Computed values

Compound, Space group, Functional, Result
tetragonal BeCu2SiS4, #121, HSE06, unit cell volume 268.4 Å³; number of formula units Z 2; volume per atom 16.77 Å³
orthorhombic Si8C2SnGe5, #42, r2SCAN, unit cell volume 1199 Å³; number of formula units Z 4